First-principles data

| formula | symmetry | method | remark | heat of formation [eV atom⁻¹] |
|---|---|---|---|---|
| GaGeS3 | P-31m | r2SCAN+D3(BJ) | - | -0.5 |
| CaPt2B2C | I4/mmm | DFT (r2SCAN) | - | -0.6 |
| C11H11ClO3 | P21 | r2SCAN+rVV10 | - | -0.2 |
| Sr2Zn3Al | P-6m2 | WC | doubtful: it includes the strain energy of another functional's geometry | -0.2 |
| YRuGa | P-62m | hybrid DFT (HSE06) | - | -0.6 |
| TaW2Cr | F-43m | DFT (r2SCAN) | - | 0.0 |
| MgAgP | P4/nmm | hybrid DFT (HSE06) | - | -0.3 |
| BaBiBS4 | C2/m | LAK | doubtful: it includes the strain energy of another functional's geometry | -1.1 |
| Ba4Ge3S9Cl2 | P6_3 | r2SCAN0 | - | -1.7 |
| Ba2CaWO6 | C2/m | DFT (r2SCAN) | - | -3.1 |
| KCuNpS3 | Cmcm | DFT (r2SCAN) | - | -1.5 |
| spinel CuInSnS4 | Imma | DFT (PBEsol) | - | -0.5 |
| Ge2SeS3 | Pmc2_1 | SG4 | doubtful: it includes the strain energy of another functional's geometry | 0.0 |
| PdPt2In3 | P-3m1 | DFT (PBEsol) | - | -0.4 |
| Cd5Zn3Se4Te4 | R3m | BEEF-vdW | doubtful: it includes the strain energy of another functional's geometry | -0.5 |
| Hf5Ga6 | Cmmm | DFT (r2SCAN) | - | -0.5 |